We ran r²SCAN+rVV10 on Cs2RbEuCl6 in R-3m and found that its electron density-of-states effective mass is 5.7 m₀, its conduction-band effective DOS at 300 K is 3.4e+20 cm⁻³, its splitting between the lowest CB and the next like-spin CB is 4.68 eV, its E_CBM(opposite spin) − E_CBM is 3.97 eV, its hole mass is 4.5 m₀ and its hole density-of-states effective mass is 4.4 m₀.
When monoclinic YCeK2Te4 in P2/m, #10 is calculated with r²SCAN+rVV10, the electron density-of-states effective mass is 14 m₀, the conduction-band effective DOS at 300 K is 1.3e+21 cm⁻³, the splitting between the lowest CB and the next like-spin CB is 0.00 eV, the hole density-of-states effective mass is 25 m₀, the effective DOS N_v (T = 300 K) is 3.2e+21 cm⁻³ and the VB1–VB2 splitting in the spin channel of the VBM is 0.75 eV.
When Sr2GeO4 in Fddd is calculated with r2SCAN meta-GGA, the electron density-of-states effective mass is 0.41 m₀, the conduction-band effective DOS at 300 K is 6.6e+18 cm⁻³, the gap to the next-higher conduction band is 1.48 eV, the hole mass is 3.0 m₀, the hole density-of-states effective mass is 6.1 m₀ and the effective DOS N_v (T = 300 K) is 3.8e+20 cm⁻³.
We ran r²SCAN+rVV10 on rhombohedral MgCaPBr in R-3m, #166 and found that its electron density-of-states effective mass is 1.5 m₀, its conduction-band effective DOS at 300 K is 4.4e+19 cm⁻³, its gap to the next-higher conduction band is 0.50 eV, its hole mass is 1.4 m₀, its hole density-of-states effective mass is 3.1 m₀ and its effective DOS N_v (T = 300 K) is 1.4e+20 cm⁻³.
When monoclinic HgKF2 in Pm, #6 is calculated with r2SCAN meta-GGA, the electron density-of-states effective mass is 1.2 m₀, the conduction-band effective DOS at 300 K is 3.3e+19 cm⁻³, the gap to the next-higher conduction band is 1.85 eV, the hole mass is 2.7 m₀, the hole density-of-states effective mass is 7.0 m₀ and the effective DOS N_v (T = 300 K) is 4.6e+20 cm⁻³.
When BaLaAlSe4 in P21/m is calculated with r²SCAN+rVV10, the electron density-of-states effective mass is 0.64 m₀, the conduction-band effective DOS at 300 K is 1.3e+19 cm⁻³, the gap to the next-higher conduction band is 0.88 eV, the hole mass is 0.59 m₀, the hole density-of-states effective mass is 1.2 m₀ and the effective DOS N_v (T = 300 K) is 3.4e+19 cm⁻³.
We ran r2SCAN meta-GGA on TiO(SO4) in Pnma and found that its electron density-of-states effective mass is 4.2 m₀, its conduction-band effective DOS at 300 K is 2.2e+20 cm⁻³, its gap to the next-higher conduction band is 0.00 eV, its hole mass is 2.0 m₀, its hole density-of-states effective mass is 5.7 m₀ and its effective DOS N_v (T = 300 K) is 3.4e+20 cm⁻³.
When orthorhombic CuRbCsF4 in Cmcm, #63 is calculated with r2SCAN meta-GGA, the electron density-of-states effective mass is 7.4 m₀, the conduction-band effective DOS at 300 K is 5.1e+20 cm⁻³, the splitting between the lowest CB and the next like-spin CB is 0.15 eV, the hole mass is 1.8 m₀, the hole density-of-states effective mass is 3.8 m₀ and the effective DOS N_v (T = 300 K) is 1.8e+20 cm⁻³.
We ran r2SCAN meta-GGA on PaVSiO6 in P312 and found that its electron density-of-states effective mass is 4.4 m₀, its conduction-band effective DOS at 300 K is 2.3e+20 cm⁻³, its splitting between the lowest CB and the next like-spin CB is 0.07 eV, its hole mass is 12 m₀, its hole density-of-states effective mass is 14 m₀ and its effective DOS N_v (T = 300 K) is 1.3e+21 cm⁻³.
We ran r2SCAN meta-GGA on trigonal ZnBiAgF6 in P-31c, #163 and found that its electron density-of-states effective mass is 1.1 m₀, its conduction-band effective DOS at 300 K is 2.8e+19 cm⁻³, its gap to the next-higher conduction band is 0.34 eV, its hole mass is 15 m₀, its hole density-of-states effective mass is 28 m₀ and its effective DOS N_v (T = 300 K) is 3.7e+21 cm⁻³.
We ran r2SCAN meta-GGA on monoclinic MgZnS2O8 in P21/c, #14 and found that its electron density-of-states effective mass is 0.56 m₀, its conduction-band effective DOS at 300 K is 1e+19 cm⁻³, its gap to the next-higher conduction band is 1.76 eV, its hole mass is 3.7 m₀, its hole density-of-states effective mass is 8.1 m₀ and its effective DOS N_v (T = 300 K) is 5.8e+20 cm⁻³.
We ran r²SCAN+rVV10 on cubic TaAg3Te4 in P-43m, #215 and found that its electron density-of-states effective mass is 2.4 m₀, its conduction-band effective DOS at 300 K is 9.1e+19 cm⁻³, its gap to the next-higher conduction band is 0.35 eV, its hole mass is 0.58 m₀, its hole density-of-states effective mass is 1.4 m₀ and its effective DOS N_v (T = 300 K) is 4.2e+19 cm⁻³.
We ran r2SCAN meta-GGA on Sr5Cr2N7 in P-1 and found that its electron density-of-states effective mass is 2.4 m₀, its conduction-band effective DOS at 300 K is 9.4e+19 cm⁻³, its gap to the next-higher conduction band is 0.24 eV, its hole mass is 31 m₀, its hole density-of-states effective mass is 14 m₀ and its effective DOS N_v (T = 300 K) is 1.3e+21 cm⁻³.
When rhombohedral Y3K3TeS8 in R-3m, #166 is calculated with r²SCAN+rVV10, the electron density-of-states effective mass is 1.4 m₀, the conduction-band effective DOS at 300 K is 4.1e+19 cm⁻³, the gap to the next-higher conduction band is 0.60 eV, the hole mass is 1.2 m₀, the hole density-of-states effective mass is 5.3 m₀ and the effective DOS N_v (T = 300 K) is 3e+20 cm⁻³.
We ran r²SCAN+rVV10 on monoclinic C8H8Br2CoN2S2 in C2/c, #15 and found that its electron density-of-states effective mass is 5.2 m₀, its conduction-band effective DOS at 300 K is 3e+20 cm⁻³, its splitting between the lowest CB and the next like-spin CB is 0.23 eV, its hole mass is 13 m₀, its hole density-of-states effective mass is 7.8 m₀ and its effective DOS N_v (T = 300 K) is 5.5e+20 cm⁻³.
We ran r²SCAN+U+rVV10 on KAg2CrCl6 in R3 and found that its electron density-of-states effective mass is 14 m₀, its conduction-band effective DOS at 300 K is 1.2e+21 cm⁻³, its splitting between the lowest CB and the next like-spin CB is 0.02 eV, its E_CBM(opposite spin) − E_CBM is 1.21 eV, its hole mass is 3.2 m₀ and its hole density-of-states effective mass is 6.9 m₀.